Calculated properties

formula & space group & theory & result \\
\hline
MnCoB2 & Pmn21 & PBEsol, quasi-harmonic to first order, at constant pressure, with the electrons' part, if any & isobaric heat capacity C$_p$ at 300 K (PBEsol) 74.0 J/(mol K) \\
hexagonal Zr$_6$CoSi$_2$ & P$\bar{6}$2m & r2SCAN & energy above the ground-state hull 75 meV per atom; cohesive energy per atom 5.90 eV per atom; total DOS at the Fermi energy 1.18 per eV per atom; unrenormalized Sommerfeld coefficient γ$_0$ 25.02 mJ/(mol K²); mass density 6.37 g/cm3 \\
tetragonal CsRhIrSb$_2$ & I$\bar{4}$m2 & r²SCAN+rVV10 & energy above the ground-state hull 0.0 meV per atom; cohesive energy per atom 4.43 eV per atom; total DOS at the Fermi energy 0.28 per eV per atom; unrenormalized Sommerfeld coefficient γ$_0$ 3.25 mJ/(mol K²); mass density 8.17 g/cm3; energy of formation including the spin-orbit interaction -0.464 eV per atom \\
rhombohedral Ni$_2$CoTeO$_6$ & R3 & r²SCAN+U & vibrational entropy S$_{vib}$ at T = 50 K 7 J/(mol K); vibrational entropy S$_{vib}$ at T = 100 K 35 J/(mol K); vibrational entropy S$_{vib}$ at T = 200 K 108 J/(mol K); vibrational entropy S$_{vib}$ at T = 298 K 175 J/(mol K); vibrational entropy S$_{vib}$ at T = 600 K 324 J/(mol K); vibrational entropy S$_{vib}$ at T = 1000 K 445 J/(mol K) \\
tetragonal AgAlSiO$_4$ & I$\bar{4}$ & r2SCAN & isochoric molar heat capacity at 50 K 26.6 J/(mol K); isochoric molar heat capacity at 100 K 53.9 J/(mol K); isochoric molar heat capacity at 200 K 92.4 J/(mol K); isochoric molar heat capacity at 298 K 118.3 J/(mol K); isochoric molar heat capacity at 600 K 153.3 J/(mol K); isochoric molar heat capacity at 1000 K 165.9 J/(mol K) \\
tetragonal Hf$_4$GaSi & P4/mcc & r2SCAN & energy above the ground-state hull 0.0 meV per atom; cohesive energy per atom 6.12 eV per atom; total DOS at the Fermi energy 0.59 per eV per atom; unrenormalized Sommerfeld coefficient γ$_0$ 8.40 mJ/(mol K²); mass density 11.79 g/cm3; energy of formation including the spin-orbit interaction -0.630 eV per atom \\
orthorhombic CaGaB$_3$O$_7$ & Cmme & r2SCAN & vibrational entropy S$_{vib}$ at T = 50 K 5 J/(mol K); vibrational entropy S$_{vib}$ at T = 100 K 24 J/(mol K); vibrational entropy S$_{vib}$ at T = 200 K 80 J/(mol K); vibrational entropy S$_{vib}$ at T = 298 K 138 J/(mol K); vibrational entropy S$_{vib}$ at T = 600 K 287 J/(mol K); vibrational entropy S$_{vib}$ at T = 1000 K 422 J/(mol K) \\
tetragonal Hf$_4$CuAu & P4/mmm & r2SCAN & energy above the ground-state hull 2 meV per atom; cohesive energy per atom 5.77 eV per atom; total DOS at the Fermi energy 0.48 per eV per atom; unrenormalized Sommerfeld coefficient γ$_0$ 6.78 mJ/(mol K²); mass density 13.88 g/cm3; energy of formation including the spin-orbit interaction -0.316 eV per atom \\